DFT results

When Ru_i in glassy Hf16.67O66.67Si16.67 is calculated with HSE06 hybrid DFT (remark: this method failed its lab check; a learned potential made the glass), the standard deviation of the (+3/+2) trap level above E_V among sites is 0.40 eV, the standard deviation of the (+2/+1) trap level above E_V among sites is 0.51 eV and the standard deviation of the (+1/0) trap level above E_V among sites is 0.32 eV.
When Ge_Al in glassy Al18.18O63.64Zr18.18 is calculated with HSE06 hybrid DFT (remark: this method failed its lab check; a learned potential made the glass), the standard deviation of the (+1/0) trap level above E_V among sites is 0.23 eV, the standard deviation of the (0/-1) trap level above E_V among sites is 0.33 eV and the standard deviation of the (+1/-1) trap level above E_V among sites is 0.25 eV.
When interstitial C in amorphous InGaZnO4 is calculated with HSE06 hybrid DFT (remark: this method failed its lab check; a learned potential made the glass; often metastable), the standard deviation of the (+2/0) trap level above E_V among sites is 0.35 eV.
We ran HSE06 hybrid DFT on Ce on Hf's site in amorphous HfAl2O5 (remark: this method failed its lab check; a learned potential made the glass) and found that its standard deviation of the (+1/0) trap level above E_V among sites is 0.32 eV and its standard deviation of the (0/-1) trap level above E_V among sites is 0.48 eV.